DFT results

According to r2SCAN, TaCoNiPt (Pmmm, No. 47) has an electric field gradient (EFG) V_zz at tantalum nuclei of 4.30 ×10²¹ V/m², an abs(C_Q) for Ta of 330 MHz, a highest Ta NQR frequency of 70.2 MHz, an electric field gradient (EFG) V_zz at cobalt nuclei of 2.46 ×10²¹ V/m² and an EFG asymmetry (Co) of 0.15. At the r2SCAN+rVV10 level, Cs2AgHgCl5 (Cmc2_1, No. 36) shows an electric field gradient (EFG) V_zz at silver nuclei of 8.81 ×10²¹ V/m² and an EFG asymmetry (Ag) of 0.80. At the r2SCAN level, HfPt5P (P4/mmm, No. 123) shows an electric field gradient (EFG) V_zz at hafnium nuclei of -0.67 ×10²¹ V/m², an EFG asymmetry (Hf) of 0.00, an abs(C_Q) for Hf of 54.9 MHz, a highest Hf NQR frequency of 11.8 MHz, an electric field gradient (EFG) V_zz at phosphorus nuclei of 2.54 ×10²¹ V/m² and an EFG asymmetry (P) of 0.00. At the r2SCAN level, Pd4AgAu3 (P2/m) shows an electric field gradient (EFG) V_zz at silver nuclei of -2.10 ×10²¹ V/m² and an EFG asymmetry (Ag) of 0.96.